Calculated properties

Formula; Space group; Case; Theory; Remark; Result
Mg₃Se₂S; Immm, No. 71; electrons; r2SCAN + spin-orbit coupling; -; "Seebeck coefficient α for a doping density of 1e+18/cm³ at 900 K -590 μV/K; Seebeck coefficient α for a doping density of 1e+19/cm³ at 900 K -392 μV/K; Seebeck coefficient α for a doping density of 1e+20/cm³ at 900 K -203 μV/K; Seebeck coefficient α for a doping density of 1e+21/cm³ at 900 K -64 μV/K"
Mg₆PdBi₂; P6̄2m, No. 189; -; r2SCAN; -; "unscreened plasma frequency 4.29 eV; root-mean-square Fermi velocity 6.20 ×10⁵ m/s; ρ·λ 18.0 ×10⁻¹⁶ Ω m²; lowest Drude plasma frequency 3.56 eV; ωp,max 5.48 eV; best-axis ρλ 12.7 ×10⁻¹⁶ Ω m²"
Zr₂TiRh₄As₄; Pm, No. 6; -; r2SCAN; -; "Zr 4d orbital occupancy per atom 3.0; centroid of the occupied Zr 4d PDOS (EF = 0) -2.82 eV; Ti 3d orbital occupancy per atom 2.9; centroid of the occupied Ti 3d PDOS (EF = 0) -1.98 eV; Rh 4d orbital occupancy per atom 8.3; centroid of the occupied Rh 4d PDOS (EF = 0) -3.01 eV"
ordered Mg₀.₇₅Cd₀.₂₅Te₀.₂₅S₀.₇₅; R3m, No. 160; uniaxially strained by -0.5% along [112̄0]; r2SCAN50; -; calculated electronic band gap 4.84 eV
double-layer InSiTe₃; -; -; r2SCAN+rVV10; this method failed a lab check: work of separation; separation work 0.263 J/m²
ordered Mg₀.₇₅Cd₀.₂₅Te; P4̄3m, No. 215; -; r2SCAN+rVV10 and r2SCAN; -; "largest squared electromechanical coupling factor for thickness-shear vibration 1.4 %; maximum e31,f of a clamped film 0.14 C/m2; energy-harvesting figure of merit FOM_max 0.3 GPa"
MnCoSi₂ (201); P2₁, No. 4; -; r2SCAN; -; surface energy per unit area 1.82 J/m²
Cs₂RbTlCl₄; I4/mmm, No. 139; uniaxially strained by +2% along [001]; PET-OMAD-S (machine-learned potential); -; lowest zone-center optical phonon frequency (negative if imaginary) -55.07 cm^-1
cubic Y2O3; Ia-3; N on O's site next to a vacancy of O; r2SCAN; "N_O–v_O(+6) has rearranged away from the named sites; N_O–v_O(+6) may not be converged; N_O–v_O(+5) may not be converged"; (+5/+6) thermodynamic transition level above the valence band edge -0.53 eV
SbSe₂; C2/m, No. 12; F replacing Se, site multiplicity 4, Wyckoff letter i, coordinates 0.35, 0, 0.4; r2SCAN+rVV10 with HSE06 band edges; -; "(−1/+1) thermodynamic transition level above the valence band edge 1.06 eV; (−1/+1) thermodynamic transition level below the conduction band edge 0.15 eV"
Zn₃V₂TeO₁₀; P2₁/c, No. 14; -; r2SCAN shifted to the HSE06 gap; -; "long-wavelength refractive index 2.02; ε∞ 4.08; refractive index at a wavelength of 589 nm 2.08; long-wavelength refractive-index anisotropy 0.129; double refraction for 589 nm light 0.146; reciprocal dispersive power 23"
Ca₃Ce₂ThN₆; C2/m, No. 12; -; r2SCAN; -; stiffness matrix element C46 12.3 GPa
LuAu₃Al₇; R3̄c, No. 167; -; r2SCAN; -; "reflectivity (450 nm) 59 %; reflectivity (550 nm) 58 %; reflectivity (633 nm) 58 %; reflectivity (650 nm) 58 %"
TaWSi₄; P4/mmm, No. 123; -; r2SCAN; -; "shear modulus of elasticity 186 GPa; tensile modulus 432 GPa"
Cu₃TiO₄; P2₁/c, No. 14; -; r2SCAN+U; -; "stiffness matrix element C11 186 GPa; stiffness matrix element C12 102 GPa; stiffness matrix element C13 94.4 GPa; stiffness matrix element C22 434 GPa; stiffness matrix element C23 141 GPa; stiffness matrix element C33 169 GPa"
RbKAuSb; Ama2, No. 40; 121Sb Mössbauer spectrum; r2SCAN+rVV10; -; "Sb isomer shift relative to InSb 1.01 mm/s; quadrupolar coupling constant at the Sb nucleus 6.00 mm/s; principal component of the electric field gradient at the antimony site -13.7 ×10²¹ V/m²; quadrupole asymmetry parameter for antimony 0.00"